Calculated properties

GePSe [Pnna] was studied in HSE06+D3, where its magnetic moment per atom equals 0.0 μB/atom.
Within r2SCAN+rVV10, Cd$_{2}$NiB$_{2}$F$_{14}$ [P$\bar{3}$] is found to have a magnetic moment per atom of 0.0 μB/atom.
Mn4Fe2Ga3 [P-3m1] was studied in r2SCAN, where its magnetic moment per atom equals 2.1 μB/atom.
Within HSEsol, AcAlO3 [Pm-3m] is found to have a magnetic moment per atom of 0.0 μB/atom.
Within r2SCAN+rVV10, Ag$_{2}$SiF$_{7}$ [C2/c] is found to have a magnetic moment per atom of 0.0 μB/atom.
Within r2SCAN, PtNb$_{6}$Sb [Pm$\bar{3}$] is found to have a magnetic moment per atom of 0.2 μB/atom.
Within r2SCAN, CeB$_{2}$C$_{2}$ [P4/mbm] is found to have a magnetic moment per atom of 0.0 μB/atom.
Y$_{3}$EuS$_{6}$ [P2$_{1}$/m] was studied in r2SCAN, where its magnetic moment per atom equals 0.6 μB/atom.